{"compound": "Cs2SbOF5", "space_group": "I4mm", "method": "G0W0+BSE", "EB of the lowest-lying direct exciton [eV]": 3.035, "spectral position of the lowest-energy bright exciton [eV]": 3.864, "BSE refractive index at 589 nm": 1.474}
{"compound": "ordered Sc0.25Ga0.5Al0.25N", "space_group": "R-3m", "method": "HSE06+BSE", "EB of the lowest-lying direct exciton [eV]": 0.285, "spectral position of the lowest-energy bright exciton [eV]": 3.155, "BSE refractive index at 589 nm": 2.709}
{"compound": "double perovskite Ba2YSbO6", "method": "G0W0+BSE", "EB of the lowest-lying direct exciton [eV]": 0.683, "reflectivity R(λ = 589 nm) [%]": 10.95, "589 nm refractive index": 1.989}
{"compound": "BaTeF6", "space_group": "C2/m", "method": "HSE06+BSE", "EB of the lowest-lying direct exciton [eV]": 2.041, "spectral position of the lowest-energy bright exciton [eV]": 3.603, "BSE refractive index at 589 nm": 1.664}
{"compound": "Kr", "space_group": "Fm-3m", "method": "HSE06+BSE", "EB of the lowest-lying direct exciton [eV]": 2.007, "spectral position of the lowest-energy bright exciton [eV]": 6.644, "BSE refractive index at 589 nm": 1.480, "measured": "Kr (solid, Fm-3m): exciton binding energy 1.53 eV (depends on the exciton model applied), refractive index 1.346 (at 546.1 nm, solid at the triple point)"}
{"compound": "Sc2SO5", "space_group": "P1", "system": "at p = 5 GPa", "method": "HSE06+BSE", "EB of the lowest-lying direct exciton [eV]": 0.947, "spectral position of the lowest-energy bright exciton [eV]": 4.457, "BSE refractive index at 589 nm": 2.031}
{"compound": "MgTaVO2F8", "space_group": "Cm", "method": "G0W0+BSE", "EB of the lowest-lying direct exciton [eV]": 3.526, "BSE refractive index at 589 nm": 1.484}
{"compound": "BBr3", "space_group": "P63/m", "system": "at p = 3 GPa", "method": "HSE06+BSE", "EB of the lowest-lying direct exciton [eV]": 1.740, "spectral position of the lowest-energy bright exciton [eV]": 4.275, "BSE refractive index at 589 nm": 2.074}
{"compound": "XeF4", "space_group": "I4/m", "system": "at p = 8 GPa", "method": "G0W0+BSE", "EB of the lowest-lying direct exciton [eV]": 2.154, "spectral position of the lowest-energy bright exciton [eV]": 5.748, "BSE refractive index at 589 nm": 1.792}